Crystal, Space group, Case, Method, Result
Ir2TaTi, "Pm, no. 6", on the lattice of ZrTaIr2, PBEsol+DMFT, electronic specific heat coefficient Cel/T 7.608 mJ/(mol K²)
BaCuMgTe3, Cmcm, -, r²SCAN+rVV10, energy above the hull (EAH) 69 meV per atom; cohesive energy (E_coh) 3.62 eV atom⁻¹; D(EF) 0.50 per eV per atom; unrenormalised electronic heat capacity coefficient 7.14 mJ/(mol K²); ρ_calc 5.82 g/cm^3; formation energy with SOC -1.010 eV atom⁻¹
PdNi3La2Ge4, "P-4m2, no. 115", -, r2SCAN, energy above the hull (EAH) 10 meV per atom; cohesive energy (E_coh) 4.89 eV atom⁻¹; D(EF) 0.60 per eV per atom; unrenormalised electronic heat capacity coefficient 14.2 mJ/(mol K²); ρ_calc 8.02 g/cm^3
MgNi3F8, R-3m, -, r²SCAN+U+rVV10, S_vib(50 K) 14 J/(mol K); S_vib(100 K) 55 J/(mol K); S_vib(200 K) 157 J/(mol K); S_vib(298 K) 246 J/(mol K); S_vib(600 K) 434 J/(mol K); S_vib(1000 K) 583 J/(mol K)
IrLa2Sr, "R-3m, no. 166", -, r2SCAN, energy above the hull (EAH) 19 meV per atom; cohesive energy (E_coh) 4.69 eV atom⁻¹; D(EF) 0.79 per eV per atom; unrenormalised electronic heat capacity coefficient 7.48 mJ/(mol K²); ρ_calc 5.70 g/cm^3; formation energy with SOC -0.472 eV atom⁻¹
Hf4C2AsSe, "P-6m2, no. 187", -, r2SCAN, energy above the hull (EAH) 10 meV per atom; cohesive energy (E_coh) 6.96 eV atom⁻¹; D(EF) 0.30 per eV per atom; unrenormalised electronic heat capacity coefficient 5.68 mJ/(mol K²); ρ_calc 11.7 g/cm^3; formation energy with SOC -1.204 eV atom⁻¹
Ti3Al, I4/mmm, -, PBEsol+DMFT, electronic specific heat coefficient Cel/T 12.432 mJ/(mol K²)
Pt4Ti3, "I4/mmm, no. 139", on the lattice of Ti3Cu4, PBEsol+DMFT, electronic specific heat coefficient Cel/T 12.670 mJ/(mol K²)
SrPd2GaP, I4mm, -, PBEsol+DMFT, electronic specific heat coefficient Cel/T 4.995 mJ/(mol K²)
Er5Ru19P12, P-62m, -, r2SCAN, energy above the hull (EAH) 0.0 meV per atom; D(EF) 0.41 per eV per atom; unrenormalised electronic heat capacity coefficient 34.9 mJ/(mol K²); ρ_calc 9.86 g/cm^3
ZrBa4O6, "R-3c, no. 167", -, r2SCAN, constant-volume heat capacity at 50 K 70 J/(mol K); constant-volume heat capacity at 100 K 140 J/(mol K); constant-volume heat capacity at 200 K 213 J/(mol K); constant-volume heat capacity at 298 K 242 J/(mol K); constant-volume heat capacity at 600 K 265 J/(mol K); constant-volume heat capacity at 1000 K 271 J/(mol K)
Bi2Ba2O2S3, "C2/m, no. 12", -, r²SCAN+rVV10, constant-volume heat capacity at 50 K 79.2 J/(mol K); constant-volume heat capacity at 100 K 140.4 J/(mol K); constant-volume heat capacity at 200 K 189.0 J/(mol K); constant-volume heat capacity at 298 K 206.1 J/(mol K); constant-volume heat capacity at 600 K 219.6 J/(mol K); constant-volume heat capacity at 1000 K 222.3 J/(mol K)